{"formula": "MgRh6In5", "sg": "Cmmm", "xc": "r2SCAN meta-GGA", "real part of the dielectric constant at a wavelength of 633 nm": 0.21, "imaginary part of the dielectric function at 633 nm": 19}
{"formula": "BaSrIrCu", "sg": "R3m", "xc": "r2SCAN+rVV10", "real part of the dielectric constant at a wavelength of 633 nm": 1.5, "imaginary part of the dielectric function at 633 nm": 12}
{"formula": "Hf4PtAg", "sg": "P4/mmm, #123", "xc": "r2SCAN meta-GGA", "real part of the dielectric constant at a wavelength of 633 nm": 6.6, "imaginary part of the dielectric function at 633 nm": 20}
{"formula": "Y2ZrPd3Al3", "sg": "Amm2, #38", "xc": "r2SCAN meta-GGA", "real part of the dielectric constant at a wavelength of 633 nm": 2.9, "imaginary part of the dielectric function at 633 nm": 21}
{"formula": "Sc2TiPd3", "sg": "Cmmm, #65", "xc": "r2SCAN meta-GGA", "real part of the dielectric constant at a wavelength of 633 nm": -4.7, "imaginary part of the dielectric function at 633 nm": 9.0}
{"formula": "UIrSi3", "sg": "I4mm, #107", "xc": "r2SCAN meta-GGA", "real part of the dielectric constant at a wavelength of 633 nm": 8.5, "imaginary part of the dielectric function at 633 nm": 22}
{"formula": "IrGa2Al", "sg": "Cmcm, #63", "xc": "r2SCAN meta-GGA", "real part of the dielectric constant at a wavelength of 633 nm": 7.3, "imaginary part of the dielectric function at 633 nm": 15}
{"formula": "Y6SiAs2S3", "sg": "C2/m, #12", "xc": "r2SCAN meta-GGA", "real part of the dielectric constant at a wavelength of 633 nm": 4.9, "imaginary part of the dielectric function at 633 nm": 6.0}
{"formula": "MgPt2In4", "sg": "R-3m, #166", "xc": "r2SCAN meta-GGA", "real part of the dielectric constant at a wavelength of 633 nm": -13, "imaginary part of the dielectric function at 633 nm": 11}
{"formula": "Ta4GeC2N", "sg": "P-6m2", "xc": "r2SCAN meta-GGA", "real part of the dielectric constant at a wavelength of 633 nm": 1.6, "imaginary part of the dielectric function at 633 nm": 21}
{"formula": "Ta5Cu", "sg": "C2/m, #12", "xc": "r2SCAN meta-GGA", "real part of the dielectric constant at a wavelength of 633 nm": -8.3, "imaginary part of the dielectric function at 633 nm": 27}
{"formula": "BaMn2Ga9", "sg": "P6/mmm, #191", "xc": "r2SCAN meta-GGA", "real part of the dielectric constant at a wavelength of 633 nm": 1.4, "imaginary part of the dielectric function at 633 nm": 27}